Computed values

Q: What does Stillinger-Weber (force field) give for ordered Cd<sub>0.5</sub>Zn<sub>0.5</sub>Te (P3m1, #156)?
A: The volume of the conventional unit cell is 124.1 Å³ and the number of atoms in the cell is 4.

Q: What does r²SCAN give for MnTc<sub>3</sub>V<sub>2</sub> (P-3m1, #164)?
A: The volume of the conventional unit cell (6 atoms) is 81.84 Å³.